{"formula": "FeInO3", "sg": "R-3c", "xc": "r2SCAN", "remark": "another spin order may be lower", "total spin moment [μB/formula unit]": 4.56}